Computed values

Co1 Mn1 Pt2 (space group P4/mmm) by PET-OMat-S (machine-learned potential) (remark: not the ground state) → conventional cell volume (4 atoms) 55.16 Å³, volume per atom 13.79 Å³
Al1 Ga2 N1 P2 (space group Cm) by PET-OMat-S+D3(BJ) (machine-learned potential) → unit-cell volume 201.3 Å³, number of atoms in the cell 12, volume per atom 16.77 Å³
2H-LiNbSe2 by r2SCAN+rVV10 → volume of the conventional unit cell (Z = 2) 143.8 Å³
CaCu5-type YCu5 (space group P6/mmm) by r2SCAN → cell volume 87.53 Å³, number of atoms in the cell 6, volume per atom 14.59 Å³
Fe2 O7 P1 Rb3 (space group Cm) by PBE → cell volume (Z = 2) 475.3 Å³
Mo3Mn3B4 (space group Amm2) by r2SCAN → unit cell volume (20 atoms) 205.4 Å³, volume per atom 10.27 Å³
body-centered cubic nickel by r2SCAN → conventional cell volume (2 atoms) 21.23 Å³
rock-salt barium monotelluride by PBEsol → conventional cell volume 334.7 Å³, number of formula units Z 4, volume per atom 41.84 Å³
Mo1 Se4 W1 (space group P-6m2) by GFN1-xTB (tight binding) (remark: doubtful: it relaxed to a cell whose proportions differ from the given one's by over 8%) → volume of the conventional unit cell 116.1 Å³, number of formula units Z 1
Pb2 Sn1 Te4 Zn1 (space group C2/m) by SevenNet-l3i5 (machine-learned potential) → cell volume (16 atoms) 511.0 Å³, volume per atom 31.94 Å³
Al4 Cu1 Ra1 Si2 (space group R-3m) by r2SCAN → unit-cell volume (hexagonal axes) 513.8 Å³, number of atoms in the cell 24
NaCl-type calcium monoselenide by MACE-MPA-0+D3(BJ) (machine-learned potential) → unit cell volume (8 atoms) 204.5 Å³
O6 Sn1 Sr2 Zr1 (space group I4/m) by rigid-ion Morse (force field) → conventional cell volume (20 atoms) 275.0 Å³
LiMn2S4 (space group Fd-3m) by SevenNet-0 (machine-learned potential) → unit cell volume 956.0 Å³, number of formula units Z 8, volume per atom 17.07 Å³
LiFe(SO4)F (space group C2/c) by r2SCAN+U → unit cell volume (64 atoms) 711.0 Å³
germanium(II) selenide (space group P213) by r2SCAN → cell volume V (8 atoms) 201.2 Å³
Fe10 Ge1 Si1 (space group C2/m) by r2SCAN (remark: doubtful) → unit-cell volume 281.4 Å³, number of formula units Z 2, volume per atom 11.73 Å³
Al6 Ba1 Zr1 (space group P4/mmm) by PBE → volume of the unit cell 167.1 Å³, number of formula units Z 1
Al2 Ti1 (space group P6/mmm) by PET-OMat-S (machine-learned potential) → cell volume 48.58 Å³, number of atoms in the cell 3, volume per atom 16.19 Å³
Hg1 Mg1 Pd2 Sr1 (space group I-4m2) by PET-MAD-S 1.6 (machine-learned potential) → volume of the conventional unit cell (Z = 2) 221.0 Å³
S5 Sc4 Tb1 (space group I4/m) by PBEsol → cell volume V 356.2 Å³, number of formula units Z 2, volume per atom 17.81 Å³
As1 Na1 Sn1 (space group P63mc) by PET-MAD-S 1.6+D3(BJ) (machine-learned potential) → volume of the conventional unit cell 157.0 Å³, number of atoms in the cell 6
Mo1 Ru3 (space group P63/mmc) by r2SCAN → unit cell volume 111.8 Å³, number of atoms in the cell 8
K3 S2 Sc3 Se1 Te3 (space group Cm) by r2SCAN → unit-cell volume (Z = 2) 673.0 Å³